Computed values

formula; space group; system; method; remark; result
Ba3GeO; Pm-3m; -; r2SCAN meta-GGA; -; cell volume per atom 31 Å3/atom
Ir3Y2Ge; R-3m; -; r2SCAN meta-GGA; -; DOS at EF with SOC 0.63 per eV per atom
KGdCu2F8; I422; -; r2SCAN meta-GGA; -; "electron DOS effective mass 28 m_0; effective density of states in the conduction band at room temperature 3.8e+21 per cm³; CB1–CB2 separation within the CBM spin channel 0.00 eV; mh* (DOS) 24 m_0; VB effective density of states at room temperature 3e+21 per cm³; energy offset ΔE to the next same-spin valence band 0.00 eV"
CrPd3Au; C2/c; -; DFT (PBEsol); not the ground state; "DOS within ~0.2 eV of EF 1.216 states/eV per atom; spin polarization ratio near the Fermi energy 58.05 %; shear modulus (VRH average) 54.64 GPa; E_VRH 148.8 GPa; largest local spin magnetic moment μ_spin 3.093 μB; Poisson's ratio (Hill) 0.361"
SnIrLu; P-62m; -; r2SCAN meta-GGA; -; "unscreened free-electron (Drude) plasma energy 3.80 eV; lowest bare plasma energy over all polarisations 3.01 eV; lowest plasmon excitation energy 16.22 eV; absorptance averaged over the solar spectrum in the opaque limit 51 %; visible light transmission (VLT) through a 10 nm film 34 %; spectral extent of optical hyperbolicity 0.00 eV"
TaKN2; I-42d; -; DFT (PBEsol); -; bulk modulus B0 57 GPa
PtS2; R-3m; valence-band holes; HSE06 + SOC; -; "Seebeck coefficient at room temperature and a carrier concentration of 1e+18 cm⁻³ 692 μV K⁻¹; Seebeck coefficient at room temperature and a carrier concentration of 1e+19 cm⁻³ 493 μV K⁻¹; Seebeck coefficient at room temperature and a carrier concentration of 1e+20 cm⁻³ 295 μV K⁻¹; Seebeck coefficient at room temperature and a carrier concentration of 1e+21 cm⁻³ 104 μV K⁻¹"
BaP4Te2; Pnma; -; r²SCAN+rVV10 shifted to the HSE06 gap; -; "real part of the refractive index for E ∥ a at 589 nm 4.82; refractive index along the b axis at 589 nm 3.68; refractive index for 589 nm light polarised parallel to the c-axis 3.74"
Li3Al2; R-3m; (01-12) surface, ending in Li over Li and Al; r2SCAN meta-GGA; -; E_vac − EF 3.0 eV
C18H14N2; P21; -; HSE06 hybrid DFT; -; "calculated min. direct gap 3.16 eV; calculated band gap in the presence of spin-orbit coupling 3.14 eV"
Nb3V8Pt; R3m; -; r2SCAN meta-GGA; -; "average partial charge on niobium by Bader partitioning 0.53 e; average partial charge on vanadium by Bader partitioning 0.03 e; average partial charge on platinum by Bader partitioning -1.86 e"
Hf3Ba2O8; C2/m; -; r2SCAN meta-GGA; -; "elastic stiffness C44 54.5 GPa; elastic stiffness C55 53.1 GPa; elastic stiffness C66 20.0 GPa; elastic stiffness C15 -1.0 GPa; elastic stiffness C25 -2.0 GPa; elastic stiffness C35 -19.0 GPa"